Calculations on Zr2TiCu (space group P4/mmm, no. 123) ((100) biaxial strain, ε = +1%) with DFT (r2SCAN) yield a lowest optical phonon frequency at Γ (imaginary shown as negative) of 110.9 cm⁻¹.
With DFT (PBEsol), we obtain for MgNi3S4 (space group P-43m, no. 215) (at the lattice parameters of MnNi3S4) a lowest optical phonon frequency at Γ (imaginary shown as negative) of 100.4 cm⁻¹.
With PET-OMat-S+D3(BJ) (machine-learned potential), we obtain for MgCdZn4Te6 (space group Pmm2, no. 25) a lowest optical phonon frequency at Γ (imaginary shown as negative) of 28.46 cm⁻¹, an average κL at 300 K of 5.731 W/(m·K) and an average κL at 300 K (isotopically pure) of 5.887 W/(m·K).
With hybrid DFT (HSE06), we obtain for Cu7Si (space group Fm-3m, no. 225) (+0.5% strain applied along the [110] axis) a lowest optical phonon frequency at Γ (imaginary shown as negative) of 79.64 cm⁻¹.
Calculations on CaPbHf2O6 (space group Imm2, no. 44) with DFT (PBEsol) yield a lowest optical phonon frequency at Γ (imaginary shown as negative) of -41.19 cm⁻¹, a ⟨ε∞⟩ of 5.399 and a static refractive index n(0) averaged over directions of 2.324.
With DFT (PBEsol), we obtain for ordered Sr0.5Ca0.5AuP (space group P-3m1, no. 164) a lowest optical phonon frequency at Γ (imaginary shown as negative) of 60.07 cm⁻¹.
Calculations on Au6LiAg (space group Cmmm, no. 65) (-0.75% strain applied along the [010] axis) with MACE-MPA-0 (machine-learned potential) yield a lowest optical phonon frequency at Γ (imaginary shown as negative) of 45.48 cm⁻¹.
Calculations on Ga4NP2As (space group I-42m) with GFN1-xTB (tight binding) yield a lowest optical phonon frequency at Γ (imaginary shown as negative) of 86.48 cm⁻¹.
Calculations on C15 TaCr2 (+2.25% equibiaxial strain in (111), other strain components zero) with PET-OMat-S (machine-learned potential) yield a lowest optical phonon frequency at Γ (imaginary shown as negative) of 137.5 cm⁻¹.
Calculations on ordered AgGaSe0.5S0.5Te (space group C2, no. 5) ((001) biaxial strain, ε = -0.5%) with DFT (r2SCAN) yield a lowest optical phonon frequency at Γ (imaginary shown as negative) of 23.47 cm⁻¹.
Calculations on In2SnS5 (space group P1, no. 1) (at the lattice parameters of In2SnSe5) with DFT (r2SCAN) yield a lowest optical phonon frequency at Γ (imaginary shown as negative) of 41.24 cm⁻¹.
With hybrid DFT (HSE06), we obtain for ScPt7 (space group Fm-3m, no. 225) a lowest optical phonon frequency at Γ (imaginary shown as negative) of 84.38 cm⁻¹.
Calculations on LaNiAs (space group I41md, no. 109) (at the lattice parameters of LaPtAs) with SevenNet-0 (machine-learned potential) yield a lowest optical phonon frequency at Γ (imaginary shown as negative) of 47.81 cm⁻¹.
Calculations on MgY3N (space group Pm-3m) with DFT (r2SCAN) yield a lowest optical phonon frequency at Γ (imaginary shown as negative) of 117.5 cm⁻¹.
With PET-OMat-S (machine-learned potential), we obtain for Hg4Zn3Se2Te5 (space group R3m, no. 160) a lowest optical phonon frequency at Γ (imaginary shown as negative) of 15.25 cm⁻¹.
With HISS+SOC, we obtain for MgPd2Cu (space group Fm-3m, no. 225) a lowest optical phonon frequency at Γ (imaginary shown as negative) of 144.6 cm⁻¹.
Calculations on Hf2C (space group P-31m, no. 162) with DFT (PBEsol) yield a lowest optical phonon frequency at Γ (imaginary shown as negative) of 63.84 cm⁻¹.
With SevenNet-l3i5+D3(BJ) (machine-learned potential), we obtain for Cu2InBSe4 (space group I-4) a lowest optical phonon frequency at Γ (imaginary shown as negative) of 49.66 cm⁻¹.
Calculations on scheelite HfGeO4 with DFT (PBEsol) yield a lowest optical phonon frequency at Γ (imaginary shown as negative) of 139.9 cm⁻¹, an average κL at 300 K of 11.09 W/(m·K), a lattice thermal conductivity κ⊥ (normal to c) at 300 K of 12.17 W/(m·K), a lattice thermal conductivity κL along c at 300 K of 8.933 W/(m·K) and an average κL at 300 K (isotopically pure) of 11.19 W/(m·K).
Calculations on FeCo4Al5 (space group P4/mmm) with SevenNet-0 (machine-learned potential) yield a lowest optical phonon frequency at Γ (imaginary shown as negative) of 94.01 cm⁻¹.
With DFT (r2SCAN), we obtain for ordered Ga0.8Al0.2N (space group R3m, no. 160) a lowest optical phonon frequency at Γ (imaginary shown as negative) of 91.64 cm⁻¹, an average κL at 300 K of 126.2 W/(m·K), a lattice thermal conductivity κ⊥ (normal to c) at 300 K of 145.1 W/(m·K) and an average κL at 300 K (isotopically pure) of 144.0 W/(m·K).
Calculations on AlN (space group P42/mnm) with DFT (PBEsol) yield a lowest optical phonon frequency at Γ (imaginary shown as negative) of 141.2 cm⁻¹, an average κL at 300 K of 213.8 W/(m·K), a lattice thermal conductivity κ⊥ (normal to c) at 300 K of 184.3 W/(m·K), a lattice thermal conductivity κL along c at 300 K of 272.7 W/(m·K) and an average κL at 300 K (isotopically pure) of 214.0 W/(m·K). Experimentally, AlN (P63mc) has a thermal conductivity of 180 W/(m K) (ceramic, sintered) and a thermal conductivity of 170 W/(m K) (packaging ceramic). Experimentally, AlN (phase not stated) has a thermal conductivity of 185 W/(m K) (ceramic, sintered with 5% YF3, yttrium aluminate second phase).
With PBEsol+U+SOC, we obtain for cubic spinel Zn2SiO4 a lowest optical phonon frequency at Γ (imaginary shown as negative) of 96.35 cm⁻¹.
Calculations on AgTaO3 (space group C2/m, no. 12) ((010) biaxial strain, ε = -1.6%) with DFT (PBEsol) yield a lowest optical phonon frequency at Γ (imaginary shown as negative) of 36.18 cm⁻¹, a ⟨ε∞⟩ of 5.226 and a static refractive index n(0) averaged over directions of 2.286.
With hybrid DFT (HSE06), we obtain for Au2Al (space group C2/m, no. 12) a lowest optical phonon frequency at Γ (imaginary shown as negative) of 51.82 cm⁻¹.
With MACE-MPA-0+D3(BJ) (machine-learned potential), we obtain for HfS (space group I41md) (-3% biaxial strain in the (001) plane, other dimensions held) a lowest optical phonon frequency at Γ (imaginary shown as negative) of 111.3 cm⁻¹.
Calculations on YCd2SbO6 (space group R3) (+2.25% shear strain between [0001] and [11-20]) with DFT (PBEsol) yield a lowest optical phonon frequency at Γ (imaginary shown as negative) of 86.41 cm⁻¹.
Calculations on Li2Mg2TlGaO6 (space group C2) (+0.75% biaxial strain in the (001) plane) with DFT (r2SCAN) yield a lowest optical phonon frequency at Γ (imaginary shown as negative) of 124.3 cm⁻¹, a ⟨ε∞⟩ of 4.028 and a static refractive index n(0) averaged over directions of 2.007.
With MACE-MPA-0+D3(BJ) (machine-learned potential), we obtain for Hf2N2Te (space group Immm, no. 71) a lowest optical phonon frequency at Γ (imaginary shown as negative) of 27.92 cm⁻¹.
Calculations on TiV4AlC2 (space group P-6m2, no. 187) with MACE-MPA-0 (machine-learned potential) yield a lowest optical phonon frequency at Γ (imaginary shown as negative) of 63.59 cm⁻¹.
Calculations on ZrFe4Au (space group F-43m) (-0.5% biaxial strain in the (001) plane) with DFT (PBEsol) yield a lowest optical phonon frequency at Γ (imaginary shown as negative) of 125.0 cm⁻¹.
With hybrid DFT (HSE06), we obtain for Ba4N2HCl (space group R-3m, no. 166) (at the lattice parameters of Sr4N2HCl) a lowest optical phonon frequency at Γ (imaginary shown as negative) of 39.89 cm⁻¹.